r2SCAN run on InPO4 [No. 141] finished: vibrational entropy (50 K) = 4.8 J/(mol K), vibrational entropy (100 K) = 22.8 J/(mol K), vibrational entropy (200 K) = 64.2 J/(mol K), vibrational entropy (298 K) = 99.6 J/(mol K), vibrational entropy (600 K) = 181.2 J/(mol K), vibrational entropy (1000 K) = 250.8 J/(mol K)
r2SCAN run on LaO(O2) [Cmcm] finished: vibrational entropy (100 K) = 26.8 J/(mol K), vibrational entropy (200 K) = 65.2 J/(mol K), vibrational entropy (298 K) = 95.6 J/(mol K), vibrational entropy (600 K) = 156.8 J/(mol K), vibrational entropy (1000 K) = 205.6 J/(mol K)
r2SCAN+U run on NiPdV2O8 [No. 164] finished: vibrational entropy (50 K) = 10 J/(mol K), vibrational entropy (100 K) = 44 J/(mol K), vibrational entropy (200 K) = 134 J/(mol K), vibrational entropy (298 K) = 214 J/(mol K), vibrational entropy (600 K) = 386 J/(mol K), vibrational entropy (1000 K) = 530 J/(mol K)
r2SCAN run on melilite-type Ba2CuGe2O7 finished: vibrational entropy (50 K) = 36 J/(mol K), vibrational entropy (100 K) = 101 J/(mol K), vibrational entropy (200 K) = 214 J/(mol K), vibrational entropy (298 K) = 301 J/(mol K), vibrational entropy (600 K) = 482 J/(mol K), vibrational entropy (1000 K) = 629 J/(mol K)
r2SCAN+U run on cryolite-type Na3VF6 finished: vibrational entropy (50 K) = 19 J/(mol K), vibrational entropy (100 K) = 71 J/(mol K), vibrational entropy (200 K) = 176 J/(mol K), vibrational entropy (298 K) = 257 J/(mol K), vibrational entropy (600 K) = 418 J/(mol K), vibrational entropy (1000 K) = 542 J/(mol K)
r2SCAN+U run on CaMo2O4 [Pmmn] finished: vibrational entropy (50 K) = 7.0 J/(mol K), vibrational entropy (100 K) = 29.4 J/(mol K), vibrational entropy (200 K) = 84.0 J/(mol K), vibrational entropy (298 K) = 133.0 J/(mol K), vibrational entropy (600 K) = 239.4 J/(mol K), vibrational entropy (1000 K) = 324.8 J/(mol K)
r2SCAN+rVV10 run on Ag2ReCl6 [No. 148] finished: vibrational entropy (50 K) = 77.4 J/(mol K), vibrational entropy (100 K) = 159.3 J/(mol K), vibrational entropy (200 K) = 279.9 J/(mol K), vibrational entropy (298 K) = 360.9 J/(mol K), vibrational entropy (600 K) = 512.1 J/(mol K), vibrational entropy (1000 K) = 625.5 J/(mol K)
r2SCAN run on PdAs2 [No. 15] finished: vibrational entropy (50 K) = 9.6 J/(mol K), vibrational entropy (100 K) = 31.5 J/(mol K), vibrational entropy (200 K) = 69.9 J/(mol K), vibrational entropy (298 K) = 96.6 J/(mol K), vibrational entropy (600 K) = 147.0 J/(mol K), vibrational entropy (1000 K) = 184.8 J/(mol K)
r2SCAN run on Al4SnO7 [Pmn21] finished: vibrational entropy (50 K) = 13 J/(mol K), vibrational entropy (100 K) = 49 J/(mol K), vibrational entropy (200 K) = 126 J/(mol K), vibrational entropy (298 K) = 197 J/(mol K), vibrational entropy (600 K) = 362 J/(mol K), vibrational entropy (1000 K) = 504 J/(mol K)
r2SCAN run on PtIn6Ga2O8 [Fm-3m] finished: vibrational entropy (50 K) = 34 J/(mol K), vibrational entropy (100 K) = 119 J/(mol K), vibrational entropy (200 K) = 282 J/(mol K), vibrational entropy (298 K) = 413 J/(mol K), vibrational entropy (600 K) = 682 J/(mol K), vibrational entropy (1000 K) = 891 J/(mol K)
r2SCAN run on Cr3B2 [No. 127] finished: vibrational entropy (50 K) = 1.0 J/(mol K), vibrational entropy (100 K) = 10.0 J/(mol K), vibrational entropy (200 K) = 42.5 J/(mol K), vibrational entropy (298 K) = 74.5 J/(mol K), vibrational entropy (600 K) = 147.5 J/(mol K), vibrational entropy (1000 K) = 207.5 J/(mol K)
r2SCAN run on SrNi2P2 [No. 139] finished: vibrational entropy (50 K) = 14.5 J/(mol K), vibrational entropy (100 K) = 49.5 J/(mol K), vibrational entropy (200 K) = 110.0 J/(mol K), vibrational entropy (298 K) = 153.5 J/(mol K), vibrational entropy (600 K) = 236.5 J/(mol K), vibrational entropy (1000 K) = 299.5 J/(mol K)
r2SCAN+rVV10 run on InSnTe3 [No. 12] finished: vibrational entropy (50 K) = 56.5 J/(mol K), vibrational entropy (100 K) = 120.5 J/(mol K), vibrational entropy (200 K) = 200.0 J/(mol K), vibrational entropy (298 K) = 248.5 J/(mol K), vibrational entropy (600 K) = 334.5 J/(mol K), vibrational entropy (1000 K) = 398.5 J/(mol K)
r2SCAN run on La3MnAlS7 [No. 173] finished: vibrational entropy (50 K) = 37 J/(mol K), vibrational entropy (100 K) = 121 J/(mol K), vibrational entropy (200 K) = 268 J/(mol K), vibrational entropy (298 K) = 372 J/(mol K), vibrational entropy (600 K) = 571 J/(mol K), vibrational entropy (1000 K) = 722 J/(mol K)
r2SCAN run on KBeF3 [No. 19] finished: vibrational entropy (50 K) = 14.5 J/(mol K), vibrational entropy (100 K) = 42.0 J/(mol K), vibrational entropy (200 K) = 88.5 J/(mol K), vibrational entropy (298 K) = 124.0 J/(mol K), vibrational entropy (600 K) = 198.0 J/(mol K), vibrational entropy (1000 K) = 258.5 J/(mol K)
r2SCAN run on Y3ScO6 [Cmc21] finished: vibrational entropy (50 K) = 9 J/(mol K), vibrational entropy (100 K) = 43 J/(mol K), vibrational entropy (200 K) = 124 J/(mol K), vibrational entropy (298 K) = 196 J/(mol K), vibrational entropy (600 K) = 350 J/(mol K), vibrational entropy (1000 K) = 472 J/(mol K)
r2SCAN+U run on BaMn2O3 [Immm] finished: vibrational entropy (50 K) = 12.6 J/(mol K), vibrational entropy (100 K) = 44.4 J/(mol K), vibrational entropy (200 K) = 107.4 J/(mol K), vibrational entropy (298 K) = 156.0 J/(mol K), vibrational entropy (600 K) = 252.6 J/(mol K), vibrational entropy (1000 K) = 327.6 J/(mol K)
r2SCAN run on YRh2PtB [P4/mmm] finished: vibrational entropy (50 K) = 17.5 J/(mol K), vibrational entropy (100 K) = 57.0 J/(mol K), vibrational entropy (200 K) = 118.5 J/(mol K), vibrational entropy (298 K) = 160.5 J/(mol K), vibrational entropy (600 K) = 241.5 J/(mol K), vibrational entropy (1000 K) = 304.0 J/(mol K)
r2SCAN+rVV10 run on Dy2CdTe4 [No. 227] finished: vibrational entropy (50 K) = 66.5 J/(mol K), vibrational entropy (100 K) = 151.9 J/(mol K), vibrational entropy (200 K) = 261.1 J/(mol K), vibrational entropy (298 K) = 329.0 J/(mol K), vibrational entropy (600 K) = 449.4 J/(mol K), vibrational entropy (1000 K) = 538.3 J/(mol K)
r2SCAN run on TiP2S6 [Fdd2] finished: vibrational entropy (50 K) = 28.8 J/(mol K), vibrational entropy (100 K) = 77.4 J/(mol K), vibrational entropy (200 K) = 167.4 J/(mol K), vibrational entropy (298 K) = 236.7 J/(mol K), vibrational entropy (600 K) = 378.9 J/(mol K), vibrational entropy (1000 K) = 489.6 J/(mol K)
r2SCAN run on cubic Laves phase HfZn2 finished: vibrational entropy (50 K) = 10.8 J/(mol K), vibrational entropy (100 K) = 38.7 J/(mol K), vibrational entropy (200 K) = 81.6 J/(mol K), vibrational entropy (298 K) = 109.8 J/(mol K), vibrational entropy (600 K) = 160.8 J/(mol K), vibrational entropy (1000 K) = 198.9 J/(mol K)
r2SCAN run on La2YScO6 [No. 14] finished: vibrational entropy (50 K) = 17 J/(mol K), vibrational entropy (100 K) = 62 J/(mol K), vibrational entropy (200 K) = 154 J/(mol K), vibrational entropy (298 K) = 231 J/(mol K), vibrational entropy (600 K) = 388 J/(mol K), vibrational entropy (1000 K) = 511 J/(mol K)
r2SCAN run on inverse perovskite Sm3InN finished: vibrational entropy (50 K) = 28.0 J/(mol K), vibrational entropy (100 K) = 76.5 J/(mol K), vibrational entropy (200 K) = 145.0 J/(mol K), vibrational entropy (298 K) = 190.0 J/(mol K), vibrational entropy (600 K) = 274.0 J/(mol K), vibrational entropy (1000 K) = 337.0 J/(mol K)
r2SCAN+rVV10 run on Rb2S2 [No. 189] finished: vibrational entropy (50 K) = 32.0 J/(mol K), vibrational entropy (100 K) = 76.4 J/(mol K), vibrational entropy (200 K) = 134.4 J/(mol K), vibrational entropy (298 K) = 171.6 J/(mol K), vibrational entropy (600 K) = 239.6 J/(mol K), vibrational entropy (1000 K) = 290.0 J/(mol K)
r2SCAN+rVV10 run on Cs2PdBi2 [Cmcm] finished: vibrational entropy (50 K) = 84.0 J/(mol K), vibrational entropy (100 K) = 155.0 J/(mol K), vibrational entropy (200 K) = 236.5 J/(mol K), vibrational entropy (298 K) = 285.0 J/(mol K), vibrational entropy (600 K) = 371.5 J/(mol K), vibrational entropy (1000 K) = 435.5 J/(mol K)
r2SCAN run on BaIn2O4 [No. 62] finished: vibrational entropy (50 K) = 11.9 J/(mol K), vibrational entropy (100 K) = 44.1 J/(mol K), vibrational entropy (200 K) = 110.6 J/(mol K), vibrational entropy (298 K) = 165.2 J/(mol K), vibrational entropy (600 K) = 275.8 J/(mol K), vibrational entropy (1000 K) = 362.6 J/(mol K)
r2SCAN run on Sm3BeCrS7 [No. 173] finished: vibrational entropy (50 K) = 32 J/(mol K), vibrational entropy (100 K) = 103 J/(mol K), vibrational entropy (200 K) = 238 J/(mol K), vibrational entropy (298 K) = 338 J/(mol K), vibrational entropy (600 K) = 535 J/(mol K), vibrational entropy (1000 K) = 684 J/(mol K)
r2SCAN+U run on Sr3Fe2O5Cl2 [No. 139] finished: vibrational entropy (50 K) = 25 J/(mol K), vibrational entropy (100 K) = 92 J/(mol K), vibrational entropy (200 K) = 218 J/(mol K), vibrational entropy (298 K) = 314 J/(mol K), vibrational entropy (600 K) = 506 J/(mol K), vibrational entropy (1000 K) = 655 J/(mol K)
r2SCAN run on BaNd2CoS5 [I4/mcm] finished: vibrational entropy (50 K) = 36.0 J/(mol K), vibrational entropy (100 K) = 109.8 J/(mol K), vibrational entropy (200 K) = 228.6 J/(mol K), vibrational entropy (298 K) = 308.7 J/(mol K), vibrational entropy (600 K) = 459.9 J/(mol K), vibrational entropy (1000 K) = 573.3 J/(mol K)
r2SCAN run on LiSiBO4 [No. 82] finished: vibrational entropy (50 K) = 1.4 J/(mol K), vibrational entropy (100 K) = 11.2 J/(mol K), vibrational entropy (200 K) = 42.0 J/(mol K), vibrational entropy (298 K) = 74.9 J/(mol K), vibrational entropy (600 K) = 161.0 J/(mol K), vibrational entropy (1000 K) = 240.1 J/(mol K)
r2SCAN run on rhombohedral GaF3 finished: vibrational entropy (50 K) = 4.0 J/(mol K), vibrational entropy (100 K) = 18.8 J/(mol K), vibrational entropy (200 K) = 53.6 J/(mol K), vibrational entropy (298 K) = 83.2 J/(mol K), vibrational entropy (600 K) = 145.2 J/(mol K), vibrational entropy (1000 K) = 194.4 J/(mol K); vs measured: standard entropy = 96 J/(mol K) (298 K)
r2SCAN+U run on K2MnCl6 [No. 225] finished: vibrational entropy (50 K) = 62.1 J/(mol K), vibrational entropy (100 K) = 145.8 J/(mol K), vibrational entropy (200 K) = 269.1 J/(mol K), vibrational entropy (298 K) = 351.0 J/(mol K), vibrational entropy (600 K) = 503.1 J/(mol K), vibrational entropy (1000 K) = 616.5 J/(mol K)